r²SCAN+rVV10 predicts that tetragonal SrBa2BN3 [No. 99] has a net magnetic moment of 0.00 μB per formula unit.
r²SCAN+rVV10 predicts that trigonal MoMg2Te2Cl4 [No. 156] has a net magnetic moment of 0.00 μB per formula unit.